formula  space group  system  method  remark  result
CdZnSSe  R3m  uniaxial [0001] strain of -4.5%  DFT-PBEsol  -  strain energy 13.14 meV/atom; longitudinal stress in uniaxial tension (+) or compression (−) -3.725 GPa
θ-TaN  P-6m2  (10-10) plane strained biaxially by -1.2%  MACE-MPA-0 (machine-learned potential)  -  strain energy 7.393 meV/atom; mean in-plane stress σ<sub>∥</sub> (positive = tensile) -9.338 GPa
Ti<sub>7</sub>CoCu<sub>8</sub> intermetallic  Pmm2  uniaxial [001] strain of +3%  MACE-MPA-0 (machine-learned potential)  -  strain energy 3.143 meV/atom; longitudinal stress in uniaxial tension (+) or compression (−) 2.243 GPa
CuSn<sub>4</sub> intermetallic  Ccce  under uniaxial strain of +2% in the [010] direction, other dimensions fixed  DFT-PBEsol  doubtful  strain energy 3.036 meV/atom
PtCo<sub>4</sub>Ni<sub>3</sub> intermetallic  Pmm2  (010) plane strained biaxially by -1%  EAM (force field)  -  strain energy 1.161 meV/atom; mean in-plane stress σ<sub>∥</sub> (positive = tensile) -1.671 GPa
tungsten molybdenum sulfide WMo<sub>3</sub>S<sub>8</sub>  P-6m2  applied [1-100]–[0001] shear of +1.12%  PET-OMAD-S+D3(BJ) (machine-learned potential)  -  strain energy 0.160 meV/atom; shear stress σ<sub>s</sub> 0.286 GPa
magnesium zinc oxide MgZn<sub>3</sub>O<sub>4</sub>  Pm  uniaxial [001] strain of -1.5%  DFT-PBEsol  -  strain energy 1.001 meV/atom; longitudinal stress in uniaxial tension (+) or compression (−) -1.679 GPa
magnesium indium hafnium oxide MgIn<sub>2</sub>HfO<sub>6</sub>  R3  under uniaxial strain of -4.5% in the [11-20] direction, other dimensions fixed  DFT-r2SCAN  -  strain energy 23.51 meV/atom; longitudinal stress in uniaxial tension (+) or compression (−) -14.15 GPa
Sn4SiGe3  R3m  +0.75% uniaxial strain along [0001]  GFN1-xTB (tight binding)  -  strain energy 0.285 meV/atom; longitudinal stress in uniaxial tension (+) or compression (−) 0.570 GPa
CoNi<sub>3</sub> intermetallic  R-3m  +2.4% (0001) biaxial strain, out-of-plane dimension fixed  EAM (force field)  -  strain energy 12.81 meV/atom; mean in-plane stress σ<sub>∥</sub> (positive = tensile) 7.659 GPa
TiRuNi<sub>3</sub>Al<sub>3</sub> intermetallic  Amm2  uniaxial [100] strain of -1.6%  SevenNet-l3i5 (machine-learned potential)  -  strain energy 1.276 meV/atom; longitudinal stress in uniaxial tension (+) or compression (−) -1.855 GPa
10H-SiC  P3m1  +1% (10-10) biaxial strain, out-of-plane dimension fixed  DFT-PBEsol  -  strain energy 3.656 meV/atom; mean in-plane stress σ<sub>∥</sub> (positive = tensile) 5.554 GPa
Ru<sub>2</sub>Al<sub>3</sub> intermetallic  I4/mmm  (110) plane strained biaxially by -3%  PET-MAD-S 1.6 (machine-learned potential)  -  strain energy 31.86 meV/atom; mean in-plane stress σ<sub>∥</sub> (positive = tensile) -13.21 GPa
Ag4Al3  Immm  +2% biaxial strain in the (001) plane  PET-MAD-S 1.6 (machine-learned potential)  -  strain energy 4.316 meV/atom; mean in-plane stress σ<sub>∥</sub> (positive = tensile) 2.113 GPa
Ga<sub>5</sub>AlP<sub>2</sub>As<sub>4</sub>  R3  under uniaxial strain of +3.6% in the [1-100] direction, other dimensions fixed  SevenNet-0 (machine-learned potential)  -  strain energy 9.520 meV/atom; longitudinal stress in uniaxial tension (+) or compression (−) 3.632 GPa
LaSc<sub>3</sub>As<sub>4</sub>Se<sub>4</sub>  Pm  (010) plane strained biaxially by +0.75%  N12  -  strain energy 0.775 meV/atom; mean in-plane stress σ<sub>∥</sub> (positive = tensile) 1.006 GPa
GeSi<sub>5</sub>  I-4m2  under uniaxial strain of -2.4% in the [001] direction, other dimensions fixed  Tersoff (force field)  -  strain energy 5.290 meV/atom; longitudinal stress in uniaxial tension (+) or compression (−) -3.494 GPa
ZnGaAsS  R3m  (0001) plane strained biaxially by +2.25%  DFT-PBEsol  -  strain energy 9.054 meV/atom; mean in-plane stress σ<sub>∥</sub> (positive = tensile) 3.301 GPa
V<sub>5</sub>Al<sub>4</sub> intermetallic  I4/mmm  +1% (110) biaxial strain, out-of-plane dimension fixed  MACE-MPA-0 (machine-learned potential)  -  strain energy 2.274 meV/atom; mean in-plane stress σ<sub>∥</sub> (positive = tensile) 2.510 GPa
zinc-blende GaAs  -  applied [001]–[110] shear of +6.75%  AM05  -  strain energy 18.46 meV/atom; shear stress σ<sub>s</sub> 3.658 GPa
calcium iron iridium germanide CaFeIrGe<sub>2</sub>  I-4m2  +1.5% (100) biaxial strain, out-of-plane dimension fixed  MACE-MPA-0 (machine-learned potential)  -  strain energy 5.162 meV/atom; mean in-plane stress σ<sub>∥</sub> (positive = tensile) 3.018 GPa
GaPO<sub>4</sub>  I-4  uniaxial [110] strain of +1.5%  DFT-PBEsol  -  strain energy 0.248 meV/atom; longitudinal stress in uniaxial tension (+) or compression (−) 0.508 GPa
Co<sub>4</sub>P<sub>4</sub>SeS<sub>3</sub>  R3  (10-10) plane strained biaxially by +1.2%  DFT-PBEsol  -  strain energy 4.252 meV/atom; mean in-plane stress σ<sub>∥</sub> (positive = tensile) 4.254 GPa
Ga<sub>3</sub>AlPAs<sub>3</sub>  P3m1  +2% (10-10) biaxial strain, out-of-plane dimension fixed  CHGNet 0.3.0 (machine-learned potential)  -  strain energy 6.324 meV/atom; mean in-plane stress σ<sub>∥</sub> (positive = tensile) 2.049 GPa